DFT results

cubic NaCl(110)/orthorhombic InS(100) heterojunction by r²SCAN+rVV10 with HSE06 band edges -> valence-band offset (NaCl minus InS) -1.63 eV, conduction-band offset (NaCl minus InS) 3.17 eV
monoclinic Mn-Co-Pt compound MnCo5Pt6 (space group P2/m) by r2SCAN -> electronic density of states at the Fermi level N(EF) 0.61 per eV per atom
RbLiTeO4 (space group I-4) by PBEsol -> GH 13.47 GPa, Hill Young's modulus EH 34.07 GPa, elastic stiffness constant C11 51.35 GPa, elastic stiffness constant C12 16.67 GPa, elastic stiffness constant C13 13.17 GPa
orthorhombic Au2Se3O10 (space group Cmc21), lithium at an interstitial site (Li_i), in equilibrium with the phases into which the crystal would decompose by r²SCAN+rVV10 with HSE06 band edges (remark: further charges may be stable) -> ΔEf(q = +1) with the Fermi energy at the VBM -1.24 eV
Ca3Pd4Ge4 (space group I-43m) by r2SCAN -> PDOS(EF) of calcium 3d orbitals per eV per atom of Ca 0.38, PDOS(EF) of palladium 4d orbitals per eV per atom of Pd 0.31, PDOS(EF) of germanium 4s orbitals per eV per atom of Ge 0.035, PDOS(EF) of germanium 4p orbitals per eV per atom of Ge 0.57
triclinic silver(I) disulfate (space group P-1), (001) facet, a half-occupied layer of O termination above a half-occupied layer of O and S, from the bulk band edges by HSE06 -> VBM depth below vacuum 8.84 eV
monoclinic strontium tantalum oxide Sr3Ta2O8 (space group C2/c) by r2SCAN -> 44 component of the elastic stiffness tensor in Voigt notation 38.1 GPa, 55 component of the elastic stiffness tensor in Voigt notation 50.3 GPa, 66 component of the elastic stiffness tensor in Voigt notation 42.9 GPa, 15 component of the elastic stiffness tensor in Voigt notation -21.7 GPa, 25 component of the elastic stiffness tensor in Voigt notation 7.7 GPa, 35 component of the elastic stiffness tensor in Voigt notation -11.6 GPa
triclinic C23H22O5 (space group P1) by r²SCAN+rVV10 -> me* along a 2.5 m_e, electron effective mass along a direction 6° from [01−1] 18 m_e
8H-carborundum, silicon vacancy (V_Si), site 2b at 1/3 2/3 0.12 by HSE06 -> no-phonon line energy for hole trapping by the defect in charge state +1 1.47 eV, reorganisation energy λ for hole capture by a centre of charge +1 0.38 eV, luminescence peak if a centre of charge +1 captures a hole radiatively 1.09 eV, 300 K emission peak width (FWHM) for capture of a VBM hole by the +1 charge state 0.45 eV
tetragonal rubidium cadmium chromium chloride Rb2CdCrCl6 (space group I4/mmm) by r²SCAN+U+rVV10 -> Weiss constant θ 63 K
trigonal lanthanum silver indium oxide LaAg2InO4 (space group P-3m1) by PET-OMAD-S+D3(BJ) (machine-learned potential) -> GH 10.76 GPa, Hill Young's modulus EH 31.12 GPa, elastic stiffness constant C11 100.8 GPa, elastic stiffness constant C12 72.52 GPa, elastic stiffness constant C13 87.27 GPa, elastic stiffness constant C33 237.1 GPa
chrysoberyl-type beryllium chromite, temperature: 600 by Boltzmann equation in r²SCAN+U -> mean phonon Γ/ω at 600 K (r2SCAN+U BTE) 1.06 %, relative contribution of phonon coherences to the lattice thermal conductivity at 600 K (BTE, r2SCAN+U) 2.99 %
triclinic C26H30N12O8 (space group P-1) by r²SCAN+rVV10 -> distance to the convex hull 191 meV/atom, E_coh 4.89 eV/atom, density 1.57 g/cm³
VFe5 (space group P4/mmm) by r2SCAN -> relative change in magnetic moment per unit volumetric strain, (dM/M)/(dV/V) 1.01, hydrostatic bulk modulus 157 GPa
Ce2PuTaN5 (space group Cmc21) by r2SCAN -> magnitude of the Ce spin magnetic moment with spin-orbit coupling 0.77 μB, magnitude of the Pu spin magnetic moment with spin-orbit coupling 3.55 μB, net spin moment with SOC 5.80 μB per formula unit
SiC(110) [F-43m] covered by fcc Cu(110) by r²SCAN+rVV10 with HSE06 band edges (remark: this method failed a lab check: a barrier's change between two metals on one substrate) -> n-type SBH 0.748 eV, p-type SBH 1.48 eV; vs experiment: Cu on SiC (6H): Schottky barrier for electrons 1.26 eV ((0001) face, laterally homogeneous, image-force corrected, I/V), Schottky barrier for holes 1.22 eV (300 K, p-type, I-V)
MnNi4Zn3 (space group P4/mmm) by r2SCAN -> maximum atomic magnetic moment μ_max 3.67 μB, magnetization 0.59 T, magnitude of the spin polarization at the Fermi level 12 %, energy advantage of parallel spin alignment over the best alternative arrangement 45 meV per magnetic atom
orthorhombic HgCuAgGeSe4 (space group Ama2), +1.2% uniaxial strain along [100] by PBEsol -> mean atomic volume 24.5 Å^3/atom
cubic molybdenum dinitride (space group Fd-3m) by r2SCAN (remark: doubtful) -> mean atomic volume 25.4 Å^3/atom
Si0.81Ca0.19O0.943N0.578 glass by r²SCAN+rVV10 (remark: a learned potential made the glass; the cells have voids) -> harmonic specific heat at 500 K 0.935 J g⁻¹ K⁻¹, harmonic specific heat at 600 K 0.995 J g⁻¹ K⁻¹
hexagonal hafnium iron germanide HfFeGe (space group P63/mmc) by MACE-MPA-0 (machine-learned potential) -> mean atomic volume 15.6 Å^3/atom
orthorhombic barium dysprosium sulfide BaDy2S4 (space group Pnma), at 300 K by r²SCAN+rVV10 -> phonon thermal conductivity (κph) 3.6 W/m·K, κ_lat without phonon-isotope scattering 3.7 W/m·K, κL at 100 nm grain size 2.3 W/m·K, phononic thermal diffusivity 2.4 mm²/s, volumetric specific heat at constant volume 1.53 MJ/(m³ K), heat-capacity-weighted anharmonic linewidth-to-frequency ratio in percent 1.7
orthorhombic Ta-W compound TaW (space group Pmm2) by SCAN -> theoretical bandgap energy 0.00 eV
CuAlTeS (space group Cc), (010) surface, ending in Cu over TeS, from the bulk band edges by r2SCAN -> E_vac − E_CBM 3.52 eV
monoclinic In2Ge3N4 (space group C2/m) by r2SCAN -> theoretical bandgap energy 0.00 eV
orthorhombic cesium bismuth niobium oxide CsBiNb2O7 (space group Pmc21) by r2SCAN -> shortest Nb–O distance 1.76 Å, shortest Bi–O distance 2.19 Å, shortest Cs–O distance 3.08 Å
rhombohedral sodium silver thallium fluoride Na2AgTlF6 (space group R3), -2% biaxial strain in the (11-20) plane by LDA -> theoretical direct band gap 0.982 eV
monoclinic ZnSiPSb (space group Cc), +1.5% biaxial strain in the (001) plane by HISS+SOC -> theoretical direct band gap 1.477 eV
tetragonal yttrium rhodium gallium silicide Y2Rh3GaSi4 (space group P-4m2) by r2SCAN -> electronic density of states at the Fermi level N(EF) 0.40 per eV per atom
cubic cesium cadmium trichloride by r²SCAN+rVV10 -> ΔE(VB1–VB2) 0.00 eV
tetragonal lithium nickel indium fluoride LiNiInF6 (space group P42nm) by r²SCAN+U -> conduction-band density-of-states effective mass 0.59 m_e, conduction-band effective DOS at 300 K 1.1e+19 per cm³, gap to the next-higher conduction band in the same spin channel 0.69 eV, hole density-of-states effective mass 35 m_e, effective DOS Nv (T = 300 K) 5.3e+21 per cm³, energy offset ΔE to the next same-spin valence band 0.00 eV
tetragonal Sc-Zr-Fe-Rh compound ScZrFeRh (space group P4mm) by r2SCAN -> mean atomic volume 16.4 Å^3/atom